Calculated properties

We ran r2SCAN+rVV10 on Pnma PrScO3(001) on Pbcm TlF(001) and found that its work of separation is 1.32 J/m², its shortest distance across is 2.11 Å and its interface dipole is 0.27 eV.
When Cd2OTe (I-42d) (+3% biaxial strain in the (001) plane) is calculated with PBEsol, the computed band gap is 0.00 eV.